Simulation summary

r²SCAN predicts that CaLa3Ni8 in R3m has an average imaginary part of the interband relative permittivity (800–2500 nm) of 49.